Simulation summary

Sr$_2$RuH$_6$ (space group Fm$\bar{3}$m, cubic) by r2SCAN + spin-orbit coupling -> valence-band spin-orbit splitting Δ$_{SO}$ 0.13 eV, spin splitting of the valence band 0.00 meV, k-linear spin-splitting coefficient of the valence band 0.00 eV Å, conduction-band spin splitting 0.00 meV, linear spin-splitting coefficient of the conduction band 0.00 eV Å
ZrAuIn (space group F$\bar{4}$3m, cubic) by r2SCAN + spin-orbit coupling -> valence-band spin-orbit splitting Δ$_{SO}$ 0.52 eV, spin splitting of the valence band 0.00 meV, conduction-band spin splitting 15 meV, linear spin-splitting coefficient of the conduction band 0.40 eV Å
RaSr$_2$S$_3$ (space group P$\bar{3}$m1, trigonal) by r2SCAN + spin-orbit coupling -> valence-band spin-orbit splitting Δ$_{SO}$ 0.15 eV, spin splitting of the valence band 0.00 meV, k-linear spin-splitting coefficient of the valence band 0.00 eV Å, conduction-band spin splitting 0.00 meV, linear spin-splitting coefficient of the conduction band 0.00 eV Å
CuGa$_5$Te$_8$ (space group C2, monoclinic) by r2SCAN + spin-orbit coupling -> valence-band spin-orbit splitting Δ$_{SO}$ 0.52 eV, spin splitting of the valence band 0.00 meV, k-linear spin-splitting coefficient of the valence band 0.19 eV Å, conduction-band spin splitting 6 meV, linear spin-splitting coefficient of the conduction band 0.43 eV Å
AuGaI$_4$ (space group I$\bar{4}$, tetragonal) by r2SCAN + spin-orbit coupling -> valence-band spin-orbit splitting Δ$_{SO}$ 0.53 eV, spin splitting of the valence band 0.00 meV, k-linear spin-splitting coefficient of the valence band 0.13 eV Å, conduction-band spin splitting 0.00 meV, linear spin-splitting coefficient of the conduction band 0.11 eV Å
TiIrBi (space group F$\bar{4}$3m, cubic) by r2SCAN + spin-orbit coupling -> valence-band spin-orbit splitting Δ$_{SO}$ 0.54 eV, spin splitting of the valence band 0.00 meV, conduction-band spin splitting 0.00 meV
Cd4Se3S (space group Pmn21) by r2SCAN + spin-orbit coupling -> valence-band spin-orbit splitting Δ$_{SO}$ 0.28 eV, spin splitting of the valence band 0.00 meV, conduction-band spin splitting 0.00 meV